Simulation summary

[r2SCAN with spin–orbit coupling] CaCu2P2 [I4/mmm] (remark: The undoped crystal's own electrons and holes change the coefficient by 10 μV/K or more up to 10²¹ per cm³ at 300 K, up to 10²¹ at 600 K and up to 10²¹ at 900 K, and the second set's often at heavier doping and lower temperature too. Those values, of which some even have their sign reversed, hang on the overlap, and on giving electrons and holes the same relaxation time. r2SCAN can close a real gap): undoped Seebeck coefficient (a, 300 K) = -8 μV/K, undoped Seebeck coefficient (a, 600 K) = -9 μV/K, undoped Seebeck coefficient (a, 900 K) = -9 μV/K, undoped Seebeck coefficient (c, 300 K) = -13 μV/K, undoped Seebeck coefficient (c, 600 K) = -36 μV/K, undoped Seebeck coefficient (c, 900 K) = -51 μV/K
[r2SCAN with spin–orbit coupling] ZrCoP [Pnma, No. 62] (remark: The undoped crystal's own electrons and holes change the coefficient by 10 μV/K or more up to 10²¹ per cm³ at 300 K, up to 10²¹ at 600 K and up to 10²¹ at 900 K, and the second set's often at heavier doping and lower temperature too. Those values, of which some even have their sign reversed, hang on the overlap, and on giving electrons and holes the same relaxation time. r2SCAN can close a real gap. HSE06 gives these bands no gap): undoped Seebeck coefficient (300 K) = -18 μV/K, undoped Seebeck coefficient (600 K) = -24 μV/K, undoped Seebeck coefficient (900 K) = -29 μV/K
[r2SCAN with spin–orbit coupling] Ba2CaPd3O6 [Fmmm]: undoped Seebeck coefficient (900 K) = -173 μV/K
[r2SCAN with spin–orbit coupling] Ba2Cu2ZrS5 [C2/m] (remark: The undoped crystal's own electrons and holes change the coefficient by 10 μV/K or more up to 10¹⁹ per cm³ at 600 K and up to 10²⁰ at 900 K, and the second set's often at heavier doping and lower temperature too. Those values, of which some even have their sign reversed, hang on the gap, and on giving electrons and holes the same relaxation time. r2SCAN usually makes a gap too narrow. HSE06 gives these bands a gap of 0.95 eV): undoped Seebeck coefficient (300 K) = -99 μV/K, undoped Seebeck coefficient (600 K) = -79 μV/K, undoped Seebeck coefficient (900 K) = -65 μV/K
[HSE06 with spin–orbit coupling] SrSnTa2O7 [I-4m2]: undoped Seebeck coefficient (a, 900 K) = -353 μV/K
[r2SCAN with spin–orbit coupling] CuAl2AsSe2 [I-4m2] (remark: The undoped crystal's own electrons and holes change the coefficient by 10 μV/K or more up to 10¹⁸ per cm³ at 900 K, and the second set's often at heavier doping and lower temperature too. Those values hang on the gap, and on giving electrons and holes the same relaxation time. r2SCAN usually makes a gap too narrow. HSE06 gives these bands a gap of 1.77 eV): undoped Seebeck coefficient (a, 600 K) = -612 μV/K, undoped Seebeck coefficient (a, 900 K) = -420 μV/K, undoped Seebeck coefficient (c, 600 K) = -530 μV/K, undoped Seebeck coefficient (c, 900 K) = -349 μV/K
[HSE06 with spin–orbit coupling] WC-type NbN [P-6m2]: undoped Seebeck coefficient (a, 300 K) = 4 μV/K, undoped Seebeck coefficient (a, 600 K) = 25 μV/K, undoped Seebeck coefficient (a, 900 K) = 49 μV/K, undoped Seebeck coefficient (c, 300 K) = 12 μV/K, undoped Seebeck coefficient (c, 600 K) = 27 μV/K, undoped Seebeck coefficient (c, 900 K) = 44 μV/K
[HSE06 with spin–orbit coupling] SrGa2P2 [R-3m, No. 166]: undoped Seebeck coefficient (a, 300 K) = -322 μV/K, undoped Seebeck coefficient (a, 600 K) = -258 μV/K, undoped Seebeck coefficient (a, 900 K) = -228 μV/K, undoped Seebeck coefficient (c, 300 K) = 891 μV/K, undoped Seebeck coefficient (c, 600 K) = 487 μV/K, undoped Seebeck coefficient (c, 900 K) = 356 μV/K
[r2SCAN with spin–orbit coupling] TiTeSe4 [Imma, No. 74] (remark: The undoped crystal's own electrons and holes change the coefficient by 10 μV/K or more up to 10¹⁸ per cm³ at 300 K, up to 10¹⁹ at 600 K and up to 10²⁰ at 900 K, and the second set's often at heavier doping and lower temperature too. Those values hang on the gap, and on giving electrons and holes the same relaxation time. r2SCAN usually makes a gap too narrow. HSE06 gives these bands a gap of 0.45 eV): undoped Seebeck coefficient (300 K) = 142 μV/K, undoped Seebeck coefficient (600 K) = 90 μV/K, undoped Seebeck coefficient (900 K) = 96 μV/K
[r2SCAN with spin–orbit coupling] AgAsTeO6 [P-31c] (remark: The undoped crystal's own electrons and holes change the coefficient by 10 μV/K or more up to 10¹⁸ per cm³ at 600 K and up to 10¹⁹ at 900 K, and the second set's often at heavier doping and lower temperature too. Those values, of which some even have their sign reversed, hang on the gap, and on giving electrons and holes the same relaxation time. r2SCAN usually makes a gap too narrow. HSE06 gives these bands a gap of 2.06 eV): undoped Seebeck coefficient (a, 600 K) = -514 μV/K, undoped Seebeck coefficient (a, 900 K) = -362 μV/K, undoped Seebeck coefficient (c, 600 K) = -255 μV/K, undoped Seebeck coefficient (c, 900 K) = -194 μV/K
[r2SCAN with spin–orbit coupling] Ag2SiSe3 [P2_1/c, No. 14] (remark: The undoped crystal's own electrons and holes change the coefficient by 10 μV/K or more up to 10¹⁸ per cm³ at 900 K, and the second set's often at heavier doping and lower temperature too. Those values hang on the gap, and on giving electrons and holes the same relaxation time. r2SCAN usually makes a gap too narrow. HSE06 gives these bands a gap of 1.68 eV): undoped Seebeck coefficient (900 K) = -552 μV/K
[HSE06 with spin–orbit coupling] BiAsSe3 [P2_1/m, No. 11]: undoped Seebeck coefficient (best conducting, 600 K) = -276 μV/K, undoped Seebeck coefficient (best conducting, 900 K) = -139 μV/K, undoped Seebeck coefficient (second, 600 K) = 61 μV/K, undoped Seebeck coefficient (second, 900 K) = 30 μV/K, undoped Seebeck coefficient (third, 600 K) = -40 μV/K